{"formula": "TiIrRhIn", "sg": "I-4m2", "xc": "HSE12s", "cell volume (8 atoms) [Å³]": 122.5, "volume per atom [Å³]": 15.32}
{"formula": "Sc3InAl2N6", "sg": "P3m1", "xc": "PET-OMAD-S (machine-learned potential)", "cell volume (12 atoms) [Å³]": 125.1}
{"formula": "PdTi3Se6", "sg": "R-3", "xc": "r2SCAN+rVV10", "cell volume (hexagonal axes, Z = 3) [Å³]": 609.3}
{"formula": "L10 AuAg", "xc": "DFT-PBE", "cell volume (Z = 1) [Å³]": 35.64}
{"formula": "Lu4FeMg3", "sg": "P4/mmm", "xc": "GAM", "remark": "doubtful: it relaxed to a cell whose proportions differ from the given one's by over 8%", "cell volume [Å³]": 194.6, "number of atoms in the cell": 8}
{"formula": "aluminum antimonide (AlSb)", "xc": "PET-OMAD-S (machine-learned potential)", "cell volume (Z = 4) [Å³]": 233.2}
{"formula": "LuIrCoIn", "sg": "F-43m", "xc": "optB86b-vdW", "cell volume [Å³]": 267.9, "number of formula units Z": 4}
{"formula": "MgNb2O4", "sg": "Pbcm", "xc": "DFT-r2SCAN", "cell volume [Å³]": 317.5, "number of atoms in the cell": 28}
{"formula": "wurtzite BP", "sg": "P63mc", "xc": "DFT-HSE06", "cell volume (Z = 2) [Å³]": 46.14, "volume per atom [Å³]": 11.54}
{"formula": "BaRh2Zn", "sg": "C2/m", "xc": "DFT-HSE06", "cell volume (Z = 2) [Å³]": 187.8}
{"formula": "copper metavanadate (CuV2O6)", "sg": "P-1", "xc": "MACE-MPA-0 (machine-learned potential)", "cell volume [Å³]": 121.6, "number of atoms in the cell": 9}
{"formula": "aluminum arsenide (AlAs)", "xc": "GFN1-xTB (tight binding)", "cell volume (Z = 4) [Å³]": 173.5}
{"formula": "Ba6BiP3", "sg": "P21/m", "xc": "r2SCAN+rVV10", "cell volume (20 atoms) [Å³]": 803.0, "volume per atom [Å³]": 40.15}
{"formula": "Ba2CdP2", "sg": "Cmc21", "xc": "DFT-r2SCAN", "cell volume (Z = 4) [Å³]": 615.7}
{"formula": "Cd4S2SeTe", "sg": "P4mm", "xc": "rev-vdW-DF2", "cell volume [Å³]": 194.2, "number of atoms in the cell": 8}
{"formula": "Ag2CuSiS2Se2", "sg": "C2", "xc": "DFT-r2SCAN", "cell volume (16 atoms) [Å³]": 345.3}
{"formula": "CaCN2", "sg": "R-3m", "xc": "DFT (LDA)", "cell volume (hexagonal axes) [Å³]": 166.1, "number of formula units Z": 3}
{"formula": "Ag", "sg": "R-3m", "xc": "DFT-r2SCAN", "cell volume (hexagonal axes, 9 atoms) [Å³]": 155.6}
{"formula": "RbNbSe3", "sg": "Cmc21", "xc": "SOGGA11", "remark": "doubtful: it relaxed to a cell whose proportions differ from the given one's by over 8%", "cell volume (Z = 4) [Å³]": 755.7, "volume per atom [Å³]": 37.78}
{"formula": "full-Heusler Pd2MnSn", "xc": "revPBE+D3", "cell volume [Å³]": 251.7, "number of formula units Z": 4, "volume per atom [Å³]": 15.73}
{"formula": "zirconium thallium carbide MAX phase", "xc": "DFT-PBEsol", "cell volume [Å³]": 144.6, "number of atoms in the cell": 8}
{"formula": "Mg3Zn2CdS3Se3", "sg": "P31m", "xc": "r2SCAN+D3(BJ)-ATM", "cell volume (Z = 1) [Å³]": 280.9}
{"formula": "Mn2PdPt3", "sg": "Pmc21", "xc": "DFT-r2SCAN", "cell volume (12 atoms) [Å³]": 178.7, "volume per atom [Å³]": 14.89}
{"formula": "Sr2FeSnO6", "sg": "P4/mmm", "xc": "DFT-r2SCAN", "cell volume (Z = 1) [Å³]": 123.8}